First-principles data

| Compound | Symmetry | System | Method | Remark | Result |
|---|---|---|---|---|---|
| film of Nd<sub>2</sub>O<sub>3</sub> (0001) on RuSi (100) | - | - | r2SCAN+rVV10 with HSE06 band edges | 4f levels left out | valence offset (film less substrate) -2.70 eV; conduction offset (film less substrate) 1.88 eV |
| V<sub>2</sub>PtSrO<sub>8</sub> | P-3m1 | - | DFT (r2SCAN) | - | bulk modulus 84 GPa |
| ZrCu<sub>6</sub>Y<sub>18</sub>Si<sub>5</sub>S<sub>42</sub> | R3 | (0001) slab | DFT (r2SCAN) | may be polar | surface energy 0.83 J/m² |
| In2GaNSb2 | P3m1 | +1.5% biaxial strain in the (11-20) plane | DFT (r2SCAN) | - | Drude plasma energy (mean over directions) 1.993 eV; resistivity times mean free path, ρλ (mean over directions) 70.67 10⁻¹⁶ Ω m²; energy relative to the unstrained cell 3.296 meV/atom; mean in-plane stress, positive in tension 1.360 GPa |
| CuCs<sub>2</sub>Br<sub>4</sub> | P4/mmm | - | r2SCAN+rVV10 | - | distance to the next valence band of its spin 0.33 eV |
| InNi<sub>6</sub>Ti | P-6m2 | - | DFT (r2SCAN) | - | nearest neighbours (Ni–Ni) 2.45 Å; nearest neighbours (Ti–Ni) 2.58 Å; nearest neighbours (Ni–In) 2.59 Å |
| Mg4Rh2GeSi | P-6m2 | - | DFT (r2SCAN) | - | field gradient Vzz (Ge) 17.6 ×10²¹ V/m²; field gradient's asymmetry (Ge) 0.00; quadrupole coupling size (Ge) 83.2 MHz; highest NQR line (Ge) 13.9 MHz; field gradient Vzz (Si) 6.68 ×10²¹ V/m²; field gradient's asymmetry (Si) 0.00 |
| Pt<sub>2</sub>LaCa<sub>2</sub> | P2<sub>1</sub>/m | - | DFT (r2SCAN) | - | volume 27.9 Å³ per atom |
| polar orthorhombic ZrO<sub>2</sub> | - | C on the O site, Wyckoff position 4a (0.13, 0.43, 0.36) | hybrid DFT (HSE06) | further charges may be stable | emission width at 300 K (electron capture at charge +3) 0.71 eV |
| Pa<sub>3</sub>CeK<sub>3</sub>Se<sub>8</sub> | R-3m | - | r2SCAN+rVV10 | - | calculated band gap with spin-orbit coupling 0.00 eV |
| Ru3Pd2Ni3Ge8 | Pm | - | DFT-PBEsol | - | density of states within about 0.4 eV of the Fermi level 0.319 states/eV per atom |
| InCu<sub>2</sub>TlCl<sub>6</sub> | R-3 | external pressure of 1 GPa | DFT (r2SCAN) | without LO-TO splitting | highest zone-center phonon 292 cm⁻¹ |